Zr<sub>2</sub>PtNi<sub>2</sub>(100) [#127], thickness t = 3.4 Å by PBEsol+DMFT → γ 14.000 mJ/(mol K²)
Co2AlSn2 [P-3m1] by PBEsol+DMFT → γ 5.005 mJ/(mol K²)
CoPdNi<sub>4</sub> [#65], +2.25% equibiaxial strain in (001) by PBEsol+DMFT → γ 159.24 mJ/(mol K²)
Nb<sub>2</sub>N (diniobium nitride) [#58] by PBEsol+DMFT → γ 3.762 mJ/(mol K²)
NiBi2O6 [P42/mnm] by PBEsol+DMFT → γ 53.532 mJ/(mol K²)
LaWFe [#74] by PBEsol+DMFT → γ 11.010 mJ/(mol K²)
W3VCN [Imm2] by PBEsol+DMFT → γ 5.376 mJ/(mol K²)
NiSn [Pm-3m] by PBEsol+DMFT → γ 3.022 mJ/(mol K²)
MoVPt<sub>2</sub>Se<sub>8</sub> [#3] by PBEsol+DMFT → γ 19.26 mJ/(mol K²)
MnFe<sub>6</sub> [#12], uniaxially strained by +3% along [010] by PBEsol+DMFT (remark: not the ground state) → γ 58.114 mJ/(mol K²)
Mo<sub>3</sub>Co<sub>3</sub>Pt<sub>2</sub> [#25] by PBEsol+DMFT → γ 71.056 mJ/(mol K²)
CoMn<sub>3</sub>B<sub>2</sub> [#42] by PBEsol+DMFT → γ 69.12 mJ/(mol K²)
Co3Pd2Pt3 [P3m1] by PBEsol+DMFT → γ 209.92 mJ/(mol K²)
lacunar spinel V<sub>4</sub>GeSe<sub>8</sub>(001), thickness t = 15.1 Å by PBEsol+DMFT → γ 98.27 mJ/(mol K²)
Ru<sub>3</sub>Pd<sub>3</sub>Al<sub>5</sub>Sn [#35], -0.5% equibiaxial strain in (001) by PBEsol+DMFT → γ 6.46 mJ/(mol K²)
WRu<sub>2</sub>Ni [#123], +2% [001] uniaxial strain, lateral dimensions fixed by PBEsol+DMFT → γ 7.016 mJ/(mol K²)